## tetragonal Zr3Ba4O10 (I4/mmm), neutral missing O atom
r²SCAN results
E_vac (most electronegative element): 6.66 eV
ΔM_tot per vacancy: 0.00 μ_B